Simulation summary

| crystal | space group | theory | result |
|---|---|---|---|
| rhombohedral Hf₃Y₅N₈ | R3̄m | DFT (r2SCAN) | energy above hull (E_hull) 7 meV atom⁻¹; cohesion energy 6.85 eV/atom; total DOS at the Fermi energy 0.20 per eV per atom; Sommerfeld parameter γ from the bare DOS at EF 7.7 mJ/(mol K²); theoretical density 8.54 g/cm^3; ΔEf with SOC -1.971 eV/atom |
| orthorhombic TiW₂Al | Imm2 | PBEsol+DMFT | linear specific heat coefficient γ 6.184 mJ/(mol K²) |